Mg2C3 [Pnnm] by PET-MAD-S 1.6 (machine-learned potential) -> conventional cell volume (10 atoms) 126.2 Å³
In<sub>5</sub>Sb<sub>4</sub>Bi [I-4m2, #119] by PBE -> conventional cell volume (Z = 2) 744.6 Å³
half-Heusler TaFeSb [F-43m] by r2SCAN -> conventional cell volume (Z = 4) 207.5 Å³
Li<sub>2</sub>MgSnS<sub>4</sub> [Pc, #7] by r2SCAN -> conventional cell volume (Z = 2) 356.0 Å³, volume per atom 22.25 Å³
MgVRhIr [P4mm, #99] by r2SCAN -> conventional cell volume 57.24 Å³, number of atoms in the cell 4
Co3GeO6 [R3] by r2SCAN -> conventional cell volume (hexagonal axes) 281.7 Å³, number of atoms in the cell 30
Ba<sub>2</sub>Mg<sub>4</sub>Cu<sub>2</sub>ZnCd [P4mm, #99] by r2SCAN -> conventional cell volume 513.8 Å³, number of formula units Z 2
Au<sub>3</sub>Ag<sub>6</sub>In<sub>2</sub> [C2/m, #12] by PBEsol -> conventional cell volume (Z = 2) 384.7 Å³
ZrV<sub>2</sub>B<sub>4</sub> [Immm, #71] by r2SCAN -> conventional cell volume 134.7 Å³, number of formula units Z 2, volume per atom 9.620 Å³
HfPd<sub>4</sub>Al<sub>3</sub> [R-3m, #166] by PBEsol -> conventional cell volume (hexagonal axes) 362.1 Å³, number of formula units Z 3
ordered GeS<sub>1.5</sub>Te<sub>0.5</sub> [P3m1, #156] by optB88-vdW -> conventional cell volume 137.4 Å³, number of atoms in the cell 6
rutile VO2 [P42/mnm] by PBEsol -> conventional cell volume (Z = 2) 57.83 Å³
LaAgOSe [Cmme, #67] by r2SCAN -> conventional cell volume 336.2 Å³, number of formula units Z 4
K<sub>2</sub>CoTlH<sub>6</sub> [Fm-3m, #225] by r2SCAN -> conventional cell volume 522.0 Å³, number of atoms in the cell 40, volume per atom 13.05 Å³
Cd<sub>2</sub>TiO<sub>4</sub> [C2/m, #12] by MACE-MPA-0+D3(BJ) (machine-learned potential) -> conventional cell volume (Z = 2) 170.0 Å³
BaPdIn<sub>2</sub>Si [I4mm, #107] by r2SCAN -> conventional cell volume (Z = 2) 244.4 Å³
ZnInTeI [R3m, #160] by r2SCAN+rVV10 -> conventional cell volume (hexagonal axes) 401.0 Å³, number of formula units Z 3, volume per atom 33.42 Å³
VNbCN [C2/m, #12] by MACE-MPA-0 (machine-learned potential) -> conventional cell volume (Z = 4) 162.8 Å³, volume per atom 10.17 Å³
ordered MnHg<sub>0.5</sub>Cd<sub>0.5</sub> [Fm-3m, #225] by PBE -> conventional cell volume 285.7 Å³, number of atoms in the cell 16
AuCu2GaTe4 [Amm2] by HSE06 -> conventional cell volume (16 atoms) 439.2 Å³, volume per atom 27.45 Å³
chalcopyrite zinc germanium arsenide [I-42d, #122] by HSE06+D3 -> conventional cell volume 349.4 Å³, number of atoms in the cell 16, volume per atom 21.84 Å³
NaAu(IO<sub>3</sub>)<sub>4</sub> [C2, #5] by r2SCAN -> conventional cell volume 578.5 Å³, number of formula units Z 2
V<sub>3</sub>B<sub>2</sub> [P4/mbm, #127] by r2SCAN -> conventional cell volume 97.70 Å³, number of atoms in the cell 10
Cs<sub>2</sub>KMgInSn<sub>3</sub> [P2<sub>1</sub>2<sub>1</sub>2<sub>1</sub>, #19] by r2SCAN -> conventional cell volume (32 atoms) 1460 Å³
SnPbSi<sub>2</sub>Ge<sub>4</sub> [I-4, #82] by PBEsol -> conventional cell volume (16 atoms) 405.4 Å³
Ni<sub>5</sub>Au<sub>2</sub>Sn [I4/mmm, #139] by SevenNet-0 (machine-learned potential) -> conventional cell volume (16 atoms) 220.0 Å³
Pb<sub>2</sub>MgSnS<sub>4</sub> [Pmm2, #25] by PET-MAD-S 1.6 (machine-learned potential) -> conventional cell volume 193.3 Å³, number of formula units Z 1
perovskite samarium scandate by r2SCAN+D4 -> conventional cell volume 251.8 Å³, number of atoms in the cell 20
CaLaSi [I4/mmm, #139] by r2SCAN -> conventional cell volume (12 atoms) 348.8 Å³, volume per atom 29.07 Å³
Na<sub>2</sub>LiWO<sub>3</sub>H<sub>3</sub> [R3, #146] by PBEsol -> conventional cell volume (hexagonal axes, 30 atoms) 367.7 Å³
NbRuAl<sub>2</sub> [I-4m2, #119] by PBEsol -> conventional cell volume 119.7 Å³, number of atoms in the cell 8, volume per atom 14.96 Å³
La<sub>2</sub>MnNiSi<sub>4</sub> [Amm2, #38] by r2SCAN -> conventional cell volume (Z = 2) 300.8 Å³, volume per atom 18.80 Å³